Formula	Space group	Theory	Remark	Result
InSb2Se3	P-3m1	r2SCAN+rVV10	-	unit cell volume (Z = 2) 330.1 Å³; volume per atom 27.51 Å³
VCuCl2F	No. 10	DFT-PBEsol	not the ground state	unit cell volume 86.72 Å³; number of atoms in the cell 5